## BaB₂OF₆ [C2]
PBE results
volume of the conventional unit cell (20 atoms): 312.0 Å³
volume per atom: 15.60 Å³

## BaZrN₂ [I4̄2d]
PET-MAD-S 1.6 (machine-learned potential) results
conventional cell volume: 309.5 Å³
number of formula units Z: 4

## Ni2CuSn [Fm-3m]
AM05 results
unit cell volume (16 atoms): 206.1 Å³

## CsBrCl₂ [P6₃/mmc]
PBEsol results
conventional cell volume: 393.6 Å³
number of formula units Z: 2